Simulation summary

DFT (r2SCAN) run on CuPdP2O7 (C2) finished: cell volume V = 264.0 Å³, number of atoms in the cell = 22
r2SCAN+rVV10 run on Cu3PS4 (P6_3mc) finished: volume of the conventional unit cell (Z = 2) = 270.9 Å³
r2SCAN+D4 run on Ta2VO3(AsO4)3 (P2/c) finished: cell volume V = 498.1 Å³, number of formula units Z = 2, volume per atom = 11.86 Å³
PET-MAD-S 1.6 (machine-learned potential) run on HfTi2V2N5 (Immm) finished: conventional cell volume = 193.0 Å³, number of formula units Z = 2